First-principles data

1. orthorhombic BaSnZnSb<sub>2</sub> [Cmc2<sub>1</sub>]: HSE06 V/N 31.6 Å³/atom
2. a-Se<sub>0.68</sub>Ge<sub>0.23</sub>As<sub>0.09</sub>: r2SCAN+rVV10 (remark: a learned potential made the glass) electronic dielectric constant 6.40, ε<sub>s</sub> 9.09
3. monoclinic Ag<sub>5</sub>Al<sub>2</sub> [C2/c]: r2SCAN shear modulus 32.4 GPa, E 88.5 GPa, negative ratio of transverse to axial strain 0.36, D<sub>calc</sub> 8.48 g/cm3, bulk modulus −V(∂P/∂V) 108 GPa, A<sub>U</sub> 0.38
4. triclinic BaMnSn<sub>2</sub>Br<sub>8</sub> [P-1]: r2SCAN+U+rVV10 nearest-neighbour Mn–Br distance 2.65 Å, nearest-neighbour Sn–Br distance 2.69 Å, nearest-neighbour Ba–Br distance 3.24 Å
5. bromopyromorphite (Pb<sub>5</sub>(PO<sub>4</sub>)<sub>3</sub>Br): r2SCAN E above hull 0.0 meV per atom, crystal binding energy relative to isolated atoms 4.85 eV atom⁻¹, D<sub>calc</sub> 7.13 g/cm3, formation enthalpy with spin-orbit coupling -1.926 eV atom⁻¹
6. garnet Y<sub>3</sub>Al<sub>5</sub>O<sub>12</sub>, As interstitial migration, q=-1: HSE06 (remark: In r2SCAN a form with the displaced host atom further from the guest, or the host further rearranged, lies up to 0.4 eV below the lowest compact form; The lowest form's or the saddle's largest moves, in the smaller cell and then in HSE06, add up to over 0.8 Å, so HSE06's value is less sure) barrier to long-range migration in three dimensions 0.95 eV
7. orthorhombic Ag<sub>2</sub>Au [Immm]: r2SCAN R at λ = 450 nm 59 %, R at λ = 550 nm 91 %, R at λ = 633 nm 93 %, R at λ = 650 nm 93 %
8. BaLa5Te6 [C2/m]: r2SCAN+rVV10 ω<sub>p</sub> 3.73 eV, root-mean-square Fermi velocity 5.52 ×10⁵ m/s, ρ<sub>0</sub> × λ 20.6 ×10⁻¹⁶ Ω m², lowest free-carrier plasma energy 3.53 eV, maximum Drude plasma frequency 4.03 eV, ρλ along the most favorable axis 17.9 ×10⁻¹⁶ Ω m²
9. GePbN2O [Cm]: PBEsol lowest optical phonon frequency at Γ (imaginary shown as negative) 86.39 cm⁻¹
10. monoclinic Y<sub>5</sub>Ir<sub>2</sub>O<sub>12</sub> [C2/m]: r2SCAN average on-site force constant of Y 201 N/m, average on-site force constant of Ir 647 N/m, average on-site force constant of O 185 N/m
11. monoclinic FrMnHP<sub>3</sub>O<sub>10</sub> [C2]: r2SCAN+U E above hull 0.0 meV per atom, D<sub>calc</sub> 3.72 g/cm3, formation enthalpy with spin-orbit coupling -2.320 eV atom⁻¹
12. triclinic C<sub>15</sub>H<sub>12</sub>CuIN<sub>2</sub>O [P-1]: r2SCAN+rVV10 E above hull 209 meV per atom, crystal binding energy relative to isolated atoms 5.12 eV atom⁻¹, D<sub>calc</sub> 2.03 g/cm3, formation enthalpy with spin-orbit coupling -0.061 eV atom⁻¹
13. monoclinic Ba<sub>2</sub>Gd<sub>2</sub>Si<sub>4</sub>O<sub>13</sub> [C2/c]: r2SCAN bulk modulus 89 GPa
14. rhombohedral KGdO<sub>2</sub> [R-3m]: PBEsol, at the ground state's structure estimated energy separation from the Ce³⁺ 5d state to the conduction band minimum 0.37 eV
15. triclinic Au<sub>2</sub>SeBr<sub>3</sub> [P-1]: r2SCAN+rVV10 Se-site V<sub>zz</sub> -35.0 ×10²¹ V/m², electric field gradient asymmetry η at the selenium nucleus 0.62
16. monoclinic K<sub>2</sub>Tl<sub>3</sub>Cl<sub>5</sub> [C2/m]: r2SCAN+rVV10 K-site V<sub>zz</sub> -0.24 ×10²¹ V/m², electric field gradient asymmetry η at the potassium nucleus 0.82, magnitude of the K quadrupole coupling constant 0.352 MHz, max. NQR freq. (K) 0.195 MHz
17. Mg2FeIrO6 [R3]: r2SCAN+U abs(m<sub>spin</sub>) on Fe (SOC) 3.85 μB, abs(m<sub>spin</sub>) on Ir (SOC) 0.64 μB, net spin magnetic moment including spin–orbit interaction 3.18 μB per formula unit
18. orthorhombic Ba<sub>4</sub>MgSi<sub>2</sub>N<sub>6</sub> [Fddd], p-type transport: r2SCAN + spin-orbit coupling thermopower at 600 K for a doping level of 1e+18 cm⁻³ 768 μV K⁻¹, thermopower at 600 K for a doping level of 1e+19 cm⁻³ 569 μV K⁻¹, thermopower at 600 K for a doping level of 1e+20 cm⁻³ 371 μV K⁻¹, thermopower at 600 K for a doping level of 1e+21 cm⁻³ 171 μV K⁻¹
19. cubic Mn<sub>8</sub>N [Fm-3m]: HSE06 largest local magnetic moment (spin contribution) 4.053 μB
20. monoclinic Cr<sub>3</sub>(PO<sub>4</sub>)<sub>2</sub> [P2<sub>1</sub>/c]: r2SCAN+U E above hull 41 meV per atom, D<sub>calc</sub> 3.75 g/cm3
21. MgW2Si2 [P4/mbm]: HSE06 ΔH<sub>f</sub> -0.08 eV atom⁻¹
22. SbSe [P-3m1]: r2SCAN+rVV10 magnetization M 0.00 μB per atom
23. rhombohedral Y<sub>4</sub>RhZn<sub>2</sub>Al [R-3m]: r2SCAN Fermi-level density of states 0.54 per eV per atom
24. trigonal Lu<sub>2</sub>CuAl<sub>3</sub> [P3m1], constrained to the Y<sub>2</sub>CuAl<sub>3</sub> lattice: SG4 theoretical band gap E<sub>g</sub> 0.00 eV